First-principles data

Nb7Fe3B8 (space group P6/mmm); r²SCAN; permittivity at 633 nm (ε1) 3.6; permittivity at 633 nm (ε2) 22
Y2C2F (space group C2/c); r²SCAN; permittivity at 633 nm (ε1) 2.3; permittivity at 633 nm (ε2) 6.1
NdAgPb (space group P63mc, hexagonal); r²SCAN; permittivity at 633 nm (ε1) 3.3; permittivity at 633 nm (ε2) 28
Hf2CuAl3 (space group Cm, monoclinic); r²SCAN; permittivity at 633 nm (ε1) 6.2; permittivity at 633 nm (ε2) 19